Computed values

Si<sub>2</sub>Ge<sub>3</sub>C (Imm2, orthorhombic) | PBEsol | unit cell volume (12 atoms) 213.2 Å³
Ge<sub>2</sub>Si<sub>3</sub>C<sub>5</sub> (R3m, rhombohedral) | PET-OMAD-S (machine-learned potential) | unit-cell volume (hexagonal axes) 328.7 Å³ | number of formula units Z 3
UMo13P9 (P-6m2) | r²SCAN | volume of the unit cell 336.7 Å³ | number of atoms in the cell 23
Sn<sub>3</sub>Te<sub>2</sub> (P2<sub>1</sub>/m, monoclinic) | MACE-MPA-0 (machine-learned potential) | cell volume 334.0 Å³ | number of formula units Z 2 | volume per atom 33.40 Å³
FePtP6 (C2/m) | r²SCAN | unit cell volume (Z = 4) 493.1 Å³ | volume per atom 15.41 Å³
MnFe<sub>2</sub>F<sub>6</sub> (P4<sub>2</sub>/mnm, tetragonal) | r2SCAN+U | unit cell volume 226.3 Å³ | number of formula units Z 2 | volume per atom 12.57 Å³
Ga<sub>2</sub>Se<sub>3</sub> (C2/m, monoclinic) | r2SCANh | cell volume 455.6 Å³ | number of atoms in the cell 20
CoOsAl<sub>2</sub> (Fm-3m, cubic) | r²SCAN | volume of the unit cell 200.3 Å³ | number of formula units Z 4 | volume per atom 12.52 Å³
AcAuH2 (Fm-3m) | r2SCAN+rVV10 | unit-cell volume 257.9 Å³ | number of formula units Z 4 | volume per atom 16.12 Å³
β-BiAsO<sub>4</sub> | PBEsol | unit cell volume (Z = 4) 302.4 Å³
TiCl<sub>4</sub> (P2/c, monoclinic) | PET-MAD-S 1.6+D3(BJ) (machine-learned potential) | unit cell volume (10 atoms) 248.0 Å³ | volume per atom 24.80 Å³
FeAu<sub>2</sub>Ni (P4/mmm, tetragonal) | PBE (remark: not the ground state) | volume of the unit cell 59.52 Å³ | number of formula units Z 1
Ba3HfMn2O9 (P3m1) | HSE06 | cell volume V (Z = 1) 187.7 Å³
NbSbO<sub>4</sub>F<sub>2</sub> (I2<sub>1</sub>2<sub>1</sub>2<sub>1</sub>, orthorhombic) | r²SCAN | unit cell volume (Z = 4) 579.8 Å³ | volume per atom 18.12 Å³
Sc<sub>6</sub>Cu<sub>5</sub>Ge (Immm, orthorhombic) | r²SCAN | volume of the unit cell 414.0 Å³ | number of formula units Z 2
Sc<sub>3</sub>BiS<sub>6</sub> (P2<sub>1</sub>/m, monoclinic) | LDA | unit cell volume 397.2 Å³ | number of formula units Z 2
Ca2CdPSb (Cmc21) | r²SCAN | unit cell volume (20 atoms) 541.7 Å³
La<sub>2</sub>RuCuZn<sub>4</sub> (Amm2, orthorhombic) | r²SCAN | unit cell volume (16 atoms) 310.3 Å³ | volume per atom 19.39 Å³
ZnSiO<sub>3</sub> (C2/m, monoclinic) | MACE-MPA-0 (machine-learned potential) | cell volume V (Z = 4) 197.8 Å³ | volume per atom 9.890 Å³
Ba<sub>4</sub>SrPu<sub>3</sub>O<sub>12</sub> (Im-3m, cubic) | r²SCAN | unit cell volume (Z = 2) 686.4 Å³ | volume per atom 17.16 Å³
Y<sub>2</sub>Sc<sub>2</sub>Ga<sub>2</sub>O (I4/mmm, tetragonal) | r²SCAN | conventional cell volume 284.1 Å³ | number of formula units Z 2
H<sub>2</sub>P<sub>2</sub>ZrO<sub>6</sub> (P-3m1, trigonal) | rVV10 | unit-cell volume (11 atoms) 140.8 Å³
AsSbSeTe2 (R3m) | vdW-DF-C09 | unit cell volume (hexagonal axes) 427.1 Å³ | number of atoms in the cell 15
ZnAlSiN<sub>3</sub> (P2<sub>1</sub>, monoclinic) | PBEsol | unit cell volume 124.2 Å³ | number of atoms in the cell 12